Crystal & Space group & Method & Result \\
\hline
CdCl2-type manganese(II) chloride & - & r²SCAN & conventional cell volume (hexagonal axes, 9 atoms) 214.3 Å³; volume per atom 23.81 Å³ \\
MnVO4 & No. 63 & r²SCAN+U & conventional cell volume (24 atoms) 282.5 Å³ \\
LiMgCuAl & F-43m & r²SCAN & conventional cell volume (16 atoms) 241.4 Å³ \\
K2TeOF4 & No. 63 & r²SCAN & conventional cell volume 560.0 Å³; number of formula units Z 4 \\
TaRuGe & No. 187 & r²SCAN & conventional cell volume (Z = 1) 45.76 Å³ \\
chromium diboride & No. 166 & r²SCAN & conventional cell volume (hexagonal axes) 209.5 Å³; number of formula units Z 9 \\
VFe & No. 123 & PET-OMat-S (machine-learned potential) & conventional cell volume 23.83 Å³; number of formula units Z 1 \\
Ag2HgGeTe3S & No. 1 & r²SCAN+rVV10 & conventional cell volume (Z = 1) 229.8 Å³ \\
TiVCN & No. 123 & PET-MAD-S 1.6 (machine-learned potential) & conventional cell volume (Z = 1) 37.29 Å³ \\
Sc2InN3 & No. 164 & LDA & conventional cell volume 68.28 Å³; number of atoms in the cell 6; volume per atom 11.38 Å³ \\
RhIr2Te6 & No. 12 & PBEsol & conventional cell volume 422.9 Å³; number of formula units Z 2 \\
Zr2Si3CGe4 & No. 160 & PET-MAD-S 1.6 (machine-learned potential) & conventional cell volume (hexagonal axes) 548.3 Å³; number of formula units Z 3 \\